Computed values

We ran r2SCAN on GdIrBeH2 (P63/mmc) (remark: the magnetic order is undecided) and found that its total spin moment is 7.24 μB/formula unit.
When BaCo2Cl6 (P-31m) is calculated with rSCAN (remark: another spin order may be lower), the net magnetic moment is 6.00 μB per formula unit.
When Cs2LiIr(CN)6 (Fm-3m) is calculated with r2SCAN, the total spin moment is 0.00 μB per formula unit.
When VIrCoGa (F-43m) is calculated with N12, the net magnetic moment is 2.00 μB/formula unit.
When TiNbOsB2 (Pnnm) is calculated with r2SCAN, the net magnetic moment is 0.00 μB per formula unit.
We ran PBEsol on Gd3CuO6 (P-1) (remark: other calculations of this phase find no net moment) and found that its magnetic moment per formula unit is 21.0 μB.
When Sc3PbB5 (P-6m2) is calculated with r2SCAN, the net moment per formula unit is 0.00 μB.
When MgPd2Al (Fm-3m) is calculated with r2SCAN, the total spin moment per formula unit is 0.00 μB.
We ran r2SCAN+U on Ca2MnTaO6 (P-1) and found that its total magnetic moment is 0.00 μB/formula unit.
We ran HSEsol on LiBa24Sb6I29 (Cm) and found that its magnetic moment per formula unit is 0.00 μB.
When ZrNb2ReS8 (P3m1) is calculated with v2-sregTM (remark: doubtful; another spin order may be lower), the total spin moment is 0.66 μB/formula unit.
We ran r2SCAN on PuNi2Ga (P63/mmc) and found that its magnetic moment is 0.00 μB per formula unit.
When Ba2TiRuO6 (P4/mmm) is calculated with PBE (remark: doubtful; another spin order may be lower), the total magnetic moment is 0.70 μB per formula unit.
When K3OBr (C2/m) is calculated with vdW-DF-cx, the net magnetisation per formula unit is 0.00 Bohr magnetons.
We ran r2SCAN on Rb3Mn4F12 (P4/mmm) (remark: the magnetic order is undecided) and found that its magnetic moment is 0.00 μB/formula unit.
We ran PBEsol on NaLi2NiBe2Ga4As4 (R-3m) and found that its net magnetic moment is 0.00 μB/formula unit.